Compound, Symmetry, Method, Result
Gd2WBC, "P42/mnm, No. 136", PBE+U, unit cell volume 355.8 Å³; number of formula units Z 4
Hf2Ta5, "I4/mmm, No. 139", MACE-MPA-0 (machine-learned potential), conventional cell volume (14 atoms) 271.6 Å³